Simulation summary

GGA-PBE gives Ta7Co6B8 (space group P6/m) a unit-cell volume of 225.1 Å³ and a number of formula units Z of 1.

PBEsol+D3(BJ) gives LiBSnO4 (space group I-4) a volume of the conventional unit cell of 153.4 Å³, a number of atoms in the cell of 14 and a volume per atom of 10.95 Å³.